DFT results

| Formula | Space group | expt. | Theory | Remark | Result |
|---|---|---|---|---|---|
| CuZn2GaS4 | I-42m | - | r2SCAN meta-GGA | - | density 4.27 g/cm³; energy above competing phases 3 meV/atom; cohesive energy 3.52 eV/atom |
| AlAu2YZn | I-4m2 | - | r2SCAN meta-GGA | - | density 9.84 g/cm³ |
| ORuTi2 | P-6m2 | - | r2SCAN meta-GGA | - | density 7.16 g/cm³; energy above competing phases 351 meV/atom; cohesive energy 6.10 eV/atom; states at Fermi level 0.77 per eV per atom |
| CaV3O8 | C2/m | - | r2SCAN meta-GGA | - | density 3.34 g/cm³; energy above competing phases 23 meV/atom; cohesive energy 5.99 eV/atom |
| melt-quenched amorphous Sn–Al–In–Ga–O (12.7 at.% Sn, 12 at.% Al, 7.5 at.% In, 5.2 at.% Ga and 62.5 at.% O) | - | - | r²SCAN+rVV10 | a learned potential made the glass | density 5.60 g/cm³ |
| Pd3S5Se | P3m1 | - | r²SCAN+D3(BJ) | - | density 5.809 g/cm³; mean distance to the nearest neighbour 2.411 Å; lattice constant a 3.588 Å; lattice constant c 14.32 Å; mean distance from the Pd site to its 6 nearest neighbours 2.415 Å |
| cubic lead(II) titanate | - | PbTiO3 (P4mm): density 7.96 g/cm³ | r²SCAN+rVV10 | - | density 8.33 g/cm³; energy above competing phases 19 meV/atom; cohesive energy 5.90 eV/atom |
| TaOF2 | P4/mmm | - | r2SCAN meta-GGA | - | density 6.095 g/cm³; mean distance to the nearest neighbour 1.983 Å; lattice constant a 4.074 Å; lattice constant c 3.857 Å; mean distance from the Ta site to its 6 nearest neighbours 2.001 Å |
| Sr5Nb5O17 | Pnnm | - | r2SCAN meta-GGA | - | density 5.26 g/cm³; energy above competing phases -2 meV/atom; cohesive energy 6.50 eV/atom; states at Fermi level 0.14 per eV per atom |
| copper dichloride | P-1 | CuCl2 (C2/m): density 3.386 g/cm³, cohesive energy 2.85 eV per atom (heats of formation) | r²SCAN+rVV10 | - | density 3.64 g/cm³; energy above competing phases 75 meV/atom; cohesive energy 2.98 eV/atom |
| magnesium zirconium trioxide | R3c | - | r2SCAN meta-GGA | - | density 4.74 g/cm³; energy above competing phases 49 meV/atom; cohesive energy 6.56 eV/atom |
| NScZr2 | Cmmm | - | r2SCAN meta-GGA | - | density 5.48 g/cm³; energy above competing phases 104 meV/atom; cohesive energy 6.04 eV/atom; states at Fermi level 0.70 per eV per atom |
| SrNiAg | P21/m | - | r2SCAN meta-GGA | - | density 5.83 g/cm³; energy above competing phases 61 meV/atom; cohesive energy 3.24 eV/atom; states at Fermi level 0.64 per eV per atom |
| Cr4K4SeTe7 | R3m | - | r²SCAN+rVV10 | - | density 4.98 g/cm³; energy above competing phases 79 meV/atom; cohesive energy 3.20 eV/atom |
| Co3Fe8H2O16 | Cm | - | r²SCAN+U | - | density 4.82 g/cm³; energy above competing phases 48 meV/atom |
| O6V2W | P-31m | O6V2W (trirutile, P42/mnm): density 6.64 g/cm³ (powder, X-ray density) | r²SCAN+U | - | density 6.85 g/cm³ |
| B2Ru3Y | P6/mmm | - | r2SCAN meta-GGA | - | density 8.76 g/cm³; energy above competing phases 9 meV/atom; cohesive energy 6.40 eV/atom; states at Fermi level 0.60 per eV per atom |
| melt-quenched amorphous Zr28Ti3.7Hf1.7O66.7 | - | - | r²SCAN+rVV10 | a learned potential made the glass | density 5.549 g/cm³; Young's modulus 139.664 GPa; mean coordination of the cations 6.480; mean bond length 2.114 Å; formation energy -3.628 eV/atom |
| Ni2Pt3 | P-1 | - | r2SCAN meta-GGA | - | density 17.03 g/cm³; energy above competing phases 40 meV/atom; cohesive energy 5.36 eV/atom; states at Fermi level 0.83 per eV per atom |
| melt-quenched amorphous Ta–Al–Zr–O (22.5 at.% Ta, 4.9 at.% Al, 3 at.% Zr and 69.6 at.% O) | - | - | r²SCAN+rVV10 | a learned potential made the glass | density 6.77 g/cm³ |
| SeSiTi | P4/nmm | - | r2SCAN meta-GGA | - | density 4.90 g/cm³; energy above competing phases -2 meV/atom; cohesive energy 4.90 eV/atom; states at Fermi level 0.23 per eV per atom |
| SrTh4V6O24 | C2 | - | r²SCAN+U | - | density 6.02 g/cm³; energy above competing phases 5 meV/atom |
| Cd2Cs4GaSe8V | C2 | - | r2SCAN meta-GGA | - | density 4.37 g/cm³; energy above competing phases 48 meV/atom; cohesive energy 3.14 eV/atom |
| In2Si2O7 | C2/m | density 5112 kg/m³ | r2SCAN meta-GGA | - | density 5.01 g/cm³; energy above competing phases -21 meV/atom; cohesive energy 5.60 eV/atom |